Ru6Hf2B (Fm-3m, cubic) / r²SCAN / ΔE_f -0.41 eV/atom
SrCd2O3 (P-3m1, trigonal) / mBEEF / ΔE_f -1.76 eV/atom
Al4CuIr3 (I4/mmm, tetragonal), I4/mmm site ordering, fraction of unlike pairs = 50% / WC (remark: doubtful: it includes the strain energy of another functional's geometry) / ΔE_f -0.76 eV/atom
HgGdCsSe3 (Cmcm, orthorhombic) / r2SCAN0 / ΔE_f -1.54 eV/atom
GaV4S8 (F-43m) / MS2 / ΔE_f -1.06 eV/atom
Nb2Hf4CrMnN6 (P4mm, tetragonal) / r²SCAN / ΔE_f -1.42 eV/atom
Al4ZrSc (F-43m, cubic) / r²SCAN / ΔE_f -0.57 eV/atom
Zr5Fe4Cu (P4/mmm) / r²SCAN / ΔE_f -0.05 eV/atom